{"compound": "luzonite-type In₀.₂₅Ga₀.₇₅N", "system": "nitrogen vacancy (V_N)", "method": "DD-RSH-CAM", "(2+/3+) defect level above the top of the valence band [eV]": 0.48, "(2+/3+) defect level below the bottom of the conduction band [eV]": 1.91, "(+/2+) defect level above the top of the valence band [eV]": 0.59, "(+/2+) defect level below the bottom of the conduction band [eV]": 1.80, "(0/+) defect level above the top of the valence band [eV]": 2.38, "(0/+) defect level below the bottom of the conduction band [eV]": 0.02}
{"compound": "UCdPb₂O₈", "space_group": "Pmmm, orthorhombic", "method": "r2SCAN", "remark": "no self-trapped carrier was found", "electron self-trapping energy [eV]": 0.00}
{"compound": "Na₄B₂O₅", "space_group": "C2/c, monoclinic", "system": "negative charge carriers (e⁻)", "method": "HSE06 + SOC", "maximum power factor per unit relaxation time (PF/τ) at 300 K [×10¹⁰ W/(m K² s)]": 3.0, "maximum power factor per unit relaxation time (PF/τ) at 600 K [×10¹⁰ W/(m K² s)]": 8.5, "maximum power factor per unit relaxation time (PF/τ) at 900 K [×10¹⁰ W/(m K² s)]": 15}
{"compound": "Cd2P2O7·2H2O", "space_group": "P-1", "method": "r2SCAN", "number of electrons in occupied 4d states per Cd atom": 10, "cadmium 4d band centre (filled states only, valence band top at zero) [eV]": -5.81, "number of electrons in occupied 1s states per H atom": 0.4, "hydrogen 1s band centre (filled states only, valence band top at zero) [eV]": -6.72, "number of electrons in occupied 3p states per P atom": 1.1, "phosphorus 3p band centre (filled states only, valence band top at zero) [eV]": -5.03}
{"compound": "InNi₂As", "space_group": "Pbcm, orthorhombic", "method": "r2SCAN", "L* value": 79, "color coordinate a*": 2, "CIELAB b*": 6, "chroma in the CIE L*a*b* colour space": 6}
{"compound": "Nb₃Se₄", "space_group": "P6₃/m, hexagonal", "method": "r2SCAN", "stiffness matrix element C11 [GPa]": 111, "stiffness matrix element C12 [GPa]": 38.5, "stiffness matrix element C13 [GPa]": 63.9, "stiffness matrix element C33 [GPa]": 170, "stiffness matrix element C44 [GPa]": 62.1}
{"compound": "BeSnP2", "space_group": "I-42d", "method": "r²SCAN + SOC", "Seebeck coefficient along a at zero doping and T = 600 K [μV/K]": -240, "Seebeck coefficient along a at zero doping and T = 900 K [μV/K]": -137, "intrinsic c-axis thermopower at 600 K [μV/K]": 786, "intrinsic c-axis thermopower at 900 K [μV/K]": 569}
{"compound": "Cs4TeS", "space_group": "P4/mmm", "method": "r²SCAN+rVV10", "electron effective mass [m_e]": 0.38}